DFT results

At the r²SCAN level, orthorhombic GaInAs$_2$ (Pmn2$_1$) shows a unit-cell volume of 204.0 Å³, a number of formula units Z of 2 and a volume per atom of 25.50 Å³.

According to PBEsol, trigonal ordered In$_{0.25}$Ga$_{0.75}$N (P3m1) has a unit-cell volume of 98.78 Å³ and a number of atoms in the cell of 8.

At the MACE-MPA-0 (machine-learned potential) level, orthorhombic CoMoWTi (Imm2) shows a unit-cell volume (Z = 2) of 118.3 Å³.

According to r²SCAN, tetragonal CuRu$_3$Ca$_2$Ge$_4$ (P$\bar{4}$m2) has a unit-cell volume of 178.9 Å³ and a number of formula units Z of 1.

At the PET-OMat-S (machine-learned potential) level, rhombohedral Pt$_3$PdSr$_2$ (R$\bar{3}$m) shows a unit-cell volume (hexagonal axes) of 368.2 Å³ and a number of formula units Z of 3.

At the PBE level, orthorhombic magnesium selenide (MgSe) (Cmc2$_1$) shows a unit-cell volume of 215.1 Å³ and a number of atoms in the cell of 8.

At the PET-OMat-S (machine-learned potential) level, hexagonal Ga$_5$AuZr$_3$ (P$\bar{6}$2m) shows a unit-cell volume (9 atoms) of 164.5 Å³.

According to CHGNet 0.3.0 (machine-learned potential), B2 AgSc has a unit-cell volume of 40.84 Å³, a number of atoms in the cell of 2 and a volume per atom of 20.42 Å³.

According to revPBE, triclinic Nb$_2$Tl$_4$S$_{11}$ (P$\bar{1}$) (remark: it relaxed far from the starting structure) has a unit-cell volume of 1159 Å³ and a number of formula units Z of 2.

According to LDA, 1T-hafnium diselenide has a unit-cell volume (3 atoms) of 70.81 Å³ and a volume per atom of 23.60 Å³.

According to LDA, trigonal Pb$_3$S$_2$Se (P$\bar{3}$m1) has a unit-cell volume of 155.3 Å³ and a number of formula units Z of 1.

At the SevenNet-l3i5 (machine-learned potential) level, orthorhombic CdPt$_5$ (Cmmm) shows a unit-cell volume (12 atoms) of 195.1 Å³ and a volume per atom of 16.25 Å³.

At the PET-OMat-S (machine-learned potential) level, orthorhombic AlSc$_3$Y$_2$N$_6$ (Pmmm) shows a unit-cell volume (12 atoms) of 147.3 Å³.

According to SevenNet-l3i5 (machine-learned potential), monoclinic Gd$_4$O$_4$SeS (P2/m) has a unit-cell volume (Z = 1) of 178.4 Å³.

At the PBEsol level, trigonal Nb$_2$Ta$_2$Sr$_2$Ba$_3$O$_{15}$ (P3m1) shows a unit-cell volume of 329.3 Å³ and a number of atoms in the cell of 24.

According to r²SCAN, tetragonal Ga$_2$Zr$_2$Hf (P4/mbm) has a unit-cell volume of 196.7 Å³ and a number of formula units Z of 2.

According to r²SCAN, monoclinic CdMgK$_2$Br$_6$ (C2/m) has a unit-cell volume of 584.0 Å³ and a number of formula units Z of 2.

At the r²SCAN level, monoclinic Au$_5$Ca$_4$Ge$_3$ (Cm) shows a unit-cell volume of 512.9 Å³, a number of formula units Z of 2 and a volume per atom of 21.37 Å³.

At the WC level, tetragonal ordered Sc$_{0.5}$In$_{0.5}$N (P4/mmm) shows a unit-cell volume (4 atoms) of 48.53 Å³ and a volume per atom of 12.13 Å³.

At the PBEsol level, InAl3Sb4 (I4/mmm) shows a unit-cell volume of 388.7 Å³ and a number of atoms in the cell of 16.

At the r2SCAN+rVV10 level, Cd3Zn4Se7 (R3) shows a unit-cell volume (hexagonal axes, 42 atoms) of 1041 Å³ and a volume per atom of 24.79 Å³.

At the r2SCAN+rVV10 level, LaCBr (C2/m) shows a unit-cell volume of 302.3 Å³ and a number of atoms in the cell of 12.

According to r²SCAN, trigonal Zn$_2$MgP$_2$ (P$\bar{3}$m1) has a unit-cell volume of 86.15 Å³, a number of atoms in the cell of 5 and a volume per atom of 17.23 Å³.

At the r²SCAN level, tetragonal NbK$_2$FrO$_4$ (I$\bar{4}$2m) shows a unit-cell volume (16 atoms) of 351.5 Å³ and a volume per atom of 21.97 Å³.